- RbNa2As (Pmmn, #59): HSEsol unit cell volume 247.5 Å³, number of formula units Z 2
- GaAlSb2 (Pmm2, #25): DFT-r2SCAN unit cell volume 350.7 Å³, number of formula units Z 3
- Ti5V2O13 (P-1): r2SCAN+U unit cell volume 419.2 Å³, number of atoms in the cell 40
- ZrTeSe (C2/m): r2SCAN+rVV10 unit cell volume (Z = 12) 1246 Å³
- MgScTa (I4mm): DFT-HSE06 unit cell volume 125.8 Å³, number of formula units Z 2
- Zn3Al (P-6m2, #187): WC unit cell volume (4 atoms) 58.09 Å³, volume per atom 14.52 Å³
- Zr2V3Fe (P63/mmc): DFT-r2SCAN unit cell volume (Z = 2) 195.1 Å³
- Y4Zn4AlPb (P4/m, #83): DFT-PBEsol unit cell volume (Z = 1) 217.0 Å³